DFT-PBEsol gives BN (boron nitride) [F-43m] (+3% biaxial strain parallel to (001)) a lowest optical-branch frequency at the BZ center (negative for an imaginary mode) of 979.0 1/cm, an orientation-averaged phonon thermal conductivity at 300 K of 680.6 W/(m·K), an in-plane (⊥ c) lattice thermal conductivity at 300 K of 685.3 W/(m·K), a lattice contribution to the c-axis thermal conductivity at 300 K of 671.2 W/(m·K) and a mean phonon thermal conductivity κph at 300 K, excluding phonon-isotope scattering of 1425 W/(m·K). In the lab, unstrained BN (cubic, F-43m) shows a thermal conductivity of 6 W/(cm K) (300 K). In the lab, unstrained BN (zincblende, F-43m) shows a thermal conductivity of 7.4 W/(cm K).